First-principles data

Within SCAN+rVV10, K6AsBi (P-6m2, no. 187) is found to have a unit-cell volume (8 atoms) of 322.6 Å³ and a volume per atom of 40.32 Å³.